DFT results

When Li₂FeGeO₄ (Pmn2₁, #31) is calculated with r2SCAN+U, the total spin moment is 0.00 μB per formula unit.
We ran BEEF-vdW on VSn3S5Se3 (Pm) (remark: doubtful: it relaxed to a cell whose proportions differ from the given one's by over 8%; another spin order may be lower) and found that its magnetic moment per formula unit is 0.88 μB.
When Rb₆AgF₁₂ (R3̄, #148) is calculated with DFT-r2SCAN, the net magnetic moment is 1.00 μB/formula unit.
When HfFeSi (Pnma, #62) is calculated with DFT-r2SCAN, the magnetic moment is 2.00 μB/formula unit.
We ran DFT-r2SCAN on LaIrIn (P6̄2m, #189) and found that its magnetic moment is 0.00 μB per formula unit.
When orthorhombic Zr₃N₄ is calculated with DFT-r2SCAN, the magnetic moment is 0.00 μB/formula unit.
When Ag₂BeGeTe₄ (I4̄2m, #121) is calculated with DFT-HSE06, the magnetic moment is 0.00 μB per formula unit.
We ran DFT-r2SCAN on RbAlP2 (P212121) and found that its magnetic moment is 0.00 μB/formula unit.
We ran DFT-r2SCAN on V3Cr3Ga2 (R32) and found that its net moment is 1.54 μB/formula unit.
When LaCo₃Ga₂ (P6/mmm, #191) is calculated with DFT-r2SCAN, the total magnetic moment per formula unit is 0.00 μB.
We ran DFT-r2SCAN on Li₂BaTe₂ (I4/mmm, #139) and found that its magnetic moment is 0.00 μB per formula unit.
When Sr₂CoB₂O₇ (P4̄2₁m, #113) is calculated with DFT-r2SCAN, the total spin moment per formula unit is 0.00 μB.
We ran DFT-r2SCAN on LaCrO3 (Pnma) (remark: not the ground state) and found that its magnetic moment per formula unit is 3.0 μB.
We ran DFT-r2SCAN on Gd₃BiO₃ (C2/m, #12) and found that its net magnetic moment is 0.00 μB/formula unit.
When Cu₅Ta₂S₈ (I4̄m2, #119) is calculated with r2SCAN+rVV10, the net moment per formula unit is 0.00 μB.
We ran DFT-r2SCAN on B₄C (Cm, #8) and found that its magnetic moment per formula unit is 0.00 μB.